DFT results

Within r2SCAN+rVV10 with HSE06 band edges, Mn on Zn's site in CdZnTe2 (Cm) (site 2a at 0.49 0 0.49, in the growth that favours it most) is found to have a defect formation energy at the valence band maximum (q = -1) of 2.50 eV.

Within r2SCAN, orthorhombic TbNiGe2 (Cmcm) is found to have a median phonon energy weighted by contribution to the resistivity at 77 K of 12 meV.

MoNi2Pd5 (Pbam) was studied in r2SCAN, where its interband part of Im ε(ω) at a photon energy of 0.5 eV equals 95, its interband part of Im ε(ω) at a photon energy of 0.75 eV equals 99, its interband part of Im ε(ω) at a photon energy of 1 eV equals 94, its interband part of Im ε(ω) at a photon energy of 1.25 eV equals 73, its interband part of Im ε(ω) at a photon energy of 1.5 eV equals 60 and its interband part of Im ε(ω) at a photon energy of 2 eV equals 35.

Within r2SCAN+SOC, monoclinic CuGe2P3 (Cc) (remark: The undoped crystal's own electrons and holes change the coefficient by 10 μV/K or more up to 10¹⁸ per cm³ at 300 K, up to 10¹⁹ at 600 K and up to 10²⁰ at 900 K, and the second set's often at heavier doping and lower temperature too. Those values, of which some even have their sign reversed, hang on the gap, and on giving electrons and holes the same relaxation time. r2SCAN usually makes a gap too narrow. HSE06 gives these bands a gap of 0.64 eV) is found to have an undoped Seebeck coefficient along the third-best conducting direction at room temperature of -275 μV/K, an undoped Seebeck coefficient along the third-best conducting direction at 600 K of -172 μV/K and an undoped Seebeck coefficient along the third-best conducting direction at 900 K of -125 μV/K.

The (100) surface of half-Heusler MgAuSn (F-43m) (ending in half a plane of Au over MgSn) was studied in r2SCAN, where its isotropic surface stress f (tensile positive) equals 0.2 N/m.

cubic BiSb4S8 (F-43m) was studied in r2SCAN+rVV10, where its n(S 3p) per atom summed over filled states equals 4.6 and its sulfur 3p band centre (filled states only, Fermi level at zero) equals -2.81 eV.

Within BEEF-vdW, monoclinic CoNiCu2 (C2/m) (remark: doubtful: it includes the strain energy of another functional's geometry) is found to have a ΔH_f of 0.14 eV atom⁻¹.

trigonal MoRuIrO6 (P3m1) ((0001) biaxial strain, ε = -0.5%) was studied in LDA, where its N(E) within ~0.2 eV of E_F equals 0.343 states/eV per atom, its spin polarization near E_F equals -18.66 % and its largest atomic spin magnetic moment equals 1.479 μ_B.

Within GAM, the (11-20) surface of SrCoAsO6 (P312) (9.7 Å film) is found to have a largest atomic spin magnetic moment of 1.249 μ_B.

Within r2SCAN+SOC, YZn3N3 (P63/mmc) (remark: The undoped crystal's own electrons and holes change the coefficient by 10 μV/K or more up to 10¹⁸ per cm³ at 900 K, and the second set's often at heavier doping and lower temperature too. Those values hang on the gap, and on giving electrons and holes the same relaxation time. r2SCAN usually makes a gap too narrow. HSE06 gives these bands a gap of 1.84 eV) is found to have an intrinsic S at T = 600 K (DOS scattering model) of -777 μV/K and an intrinsic S at T = 900 K (DOS scattering model) of -518 μV/K.

Within r2SCAN+rVV10 with HSE06 band edges, a V_Al center in defect chalcopyrite CdAl2Te4 (2b site (0, 0, 0.5), under growth conditions most favorable to the defect) (remark: further charges may be stable) is found to have a midgap formation energy of 1.58 eV.

orthorhombic YZr2NiCu2Al3 (Amm2) was studied in r2SCAN, where its n(Cu 3d) per atom summed over filled states equals 9.6, its copper 3d band centre (filled states only, Fermi level at zero) equals -3.45 eV, its n(Al 3p) per atom summed over filled states equals 2.5 and its aluminum 3p band centre (filled states only, Fermi level at zero) equals -2.74 eV.

Within r2SCAN, olivine-type Ca2GeO4 is found to have a κ_lat along the highest-conductivity axis (T = 300 K, r²SCAN) of 8.07 W/m·K.

tetragonal Fe3Ni12Ga (P4/mmm) was studied in r2SCAN, where its logarithmic derivative of the magnetic moment with respect to volume equals 0.54 and its incompressibility K equals 208 GPa.

Within PBE0, the (Hf_Ga–Mg_Ga) defect complex in beta-Ga2O3 is found to have a pair binding energy (Hf_Ga (q = +1) + Mg_Ga (q = 0) -> (Hf_Ga–Mg_Ga) (q = +1), positive = bound) of 0.25 eV and a pair binding energy (Hf_Ga (q = +1) + Mg_Ga (q = -1) -> (Hf_Ga–Mg_Ga) (q = 0), positive = bound) of 0.56 eV.

monoclinic CmIO5 (C2/c) was studied in r2SCAN shifted to the HSE06 gap, where its refractive index n_c at 589 nm equals 2.04, its refractive index along the b axis at 589 nm equals 2.06 and its refractive index at 589 nm normal to the bc plane equals 2.20.